Calculated properties

crystal & space group & theory & result \\
\hline
hexagonal Mg3In & P63/mmc & DFT-HSE06 & volume of the unit cell 180.2 Å³; number of formula units Z 2 \\
WC-type zirconium monotelluride & - & WC & volume of the unit cell 46.65 Å³; number of atoms in the cell 2 \\
monoclinic carbon tetrafluoride & C2/c & PET-OMat-S+D3(BJ) (machine-learned potential) & volume of the unit cell 276.1 Å³; number of formula units Z 4; volume per atom 13.81 Å³ \\
Ti & Im-3m & PBEsol+SOC & volume of the unit cell (2 atoms) 33.01 Å³ \\
AgCuIn4 & I422 & vdW-DF-C09 & volume of the unit cell (12 atoms) 249.5 Å³; volume per atom 20.79 Å³ \\
cubic LaPb3 & Pm-3m & DFT-PBEsol & volume of the unit cell (4 atoms) 116.3 Å³ \\
orthorhombic ordered Cu2Cd0.5Hg0.5Cl4 & Amm2 & GFN1-xTB (tight binding) & volume of the unit cell (28 atoms) 686.0 Å³ \\
Cs2PbO3 & Cmcm & DFT-PBE & volume of the unit cell (Z = 4) 573.7 Å³ \\
tetragonal RbAlSi & P4/nmm & DFT-r2SCAN & volume of the unit cell (6 atoms) 162.7 Å³ \\
rhombohedral Ga2B5N6P & R3m & r2SCAN+SOC & volume of the unit cell (hexagonal axes, Z = 3) 346.6 Å³ \\
orthorhombic LaMg4 & Fmmm & DFT-PBEsol & volume of the unit cell 538.8 Å³; number of atoms in the cell 20 \\
Ti8Mo4Ni3Rh & Pm-3m & PET-OMat-S (machine-learned potential) & volume of the unit cell (Z = 1) 235.5 Å³; volume per atom 14.72 Å³ \\
trigonal SnCSi & P3m1 & PET-MAD-S 1.6 (machine-learned potential) & volume of the unit cell 103.8 Å³; number of formula units Z 2 \\
V6Mn16Rh7 & Fm-3m & DFT-PBE & volume of the unit cell 1723 Å³; number of formula units Z 4; volume per atom 14.85 Å³ \\
TaCoGe & P-43m & DFT-PBEsol & volume of the unit cell 189.5 Å³; number of formula units Z 4 \\
orthorhombic Sr3PrMn2O8 & Amm2 & DFT-r2SCAN & volume of the unit cell (Z = 2) 366.2 Å³ \\